r2SCAN+U+rVV10 gives Cs2FeCl4 (space group No. 139) a shear modulus of 7.6 GPa, a Young's modulus of 20.5 GPa, a Poisson ratio of 0.35, a density of 3.59 g/cm³, a hydrostatic bulk modulus of 23.2 GPa and a universal anisotropy index of 5.9.
DFT (r2SCAN) predicts that Sr2MgWO6 (space group P21/c) has an electron effective mass of 1.40 m_e.